{"compound": "LiSrPo₃", "space_group": "C222₁", "method": "r2SCAN+rVV10", "lowest principal plasma energy [eV]": 0.62, "solar absorptivity of a planar surface [%]": 37, "plasmonic FOM (−Re ε/Im ε) at 555 nm": 4.02, "R at 555 nm [%]": 68, "daylight transmittance at a film thickness of 10 nm [%]": 88, "reflectance difference between polarizations at 555 nm [points]": 76}
{"compound": "K2HgMnCl6", "space_group": "I4/m", "method": "r2SCAN+U", "maximum local magnetic moment [Bohr magnetons]": 4.47, "μ_0M_s [T]": 0.00, "min(E_non-FM) − E_FM [meV per magnetic atom]": -13.8}